First-principles data

r²SCAN run on tetragonal ScZrZn2 [P4/mmm] finished: logarithmic volume derivative of the magnetic moment = 3.65, B = 95.7 GPa
r²SCAN run on hexagonal Sc3FeAl3Ge2 [P-62m] finished: logarithmic volume derivative of the magnetic moment = 2.98, B = 103 GPa
r²SCAN run on orthorhombic Eu2Pt3Si5 [Ibam] finished: logarithmic volume derivative of the magnetic moment = 0.02
r²SCAN run on tetragonal MnCo5Ga2 [I4/mmm] finished: logarithmic volume derivative of the magnetic moment = 0.47, B = 189 GPa
r2SCAN+U run on Y2CrTiO6 [P21/c] finished: logarithmic volume derivative of the magnetic moment = 0.24, B = 199 GPa
r²SCAN run on tetragonal La3Mn2Si2N3 [I4/mmm] finished: logarithmic volume derivative of the magnetic moment = 1.93, B = 113 GPa
r²SCAN run on cubic TiFeIrIn [F-43m] finished: logarithmic volume derivative of the magnetic moment = 1.45, B = 166 GPa
r²SCAN run on monoclinic TiTa2Se4 [C2/m] finished: logarithmic volume derivative of the magnetic moment = 1.10, B = 92.3 GPa
r²SCAN run on tetragonal Eu3S2F4 [I4/mmm] finished: logarithmic volume derivative of the magnetic moment = 0.10, B = 89.8 GPa
r²SCAN run on tetragonal Y2MnRh4P3 [P-4m2] finished: logarithmic volume derivative of the magnetic moment = 0.81, B = 168 GPa
r²SCAN run on cubic Nb6VGa [Pm-3] finished: logarithmic volume derivative of the magnetic moment = 4.17, B = 171 GPa
r²SCAN run on orthorhombic CaY2Au [Cmcm] finished: logarithmic volume derivative of the magnetic moment = -0.38, B = 40.1 GPa
r²SCAN run on YNi4Pt [Cmmm] finished: logarithmic volume derivative of the magnetic moment = 1.40, B = 173 GPa
r²SCAN run on ZrCo2P2 [I4/mmm] finished: logarithmic volume derivative of the magnetic moment = 1.53, B = 205 GPa
r²SCAN run on rhombohedral Fe3NiSi4 [R3] finished: logarithmic volume derivative of the magnetic moment = 1.39, B = 225 GPa
r²SCAN run on triclinic La3Y2In [P-1] finished: logarithmic volume derivative of the magnetic moment = 3.76, B = 35.8 GPa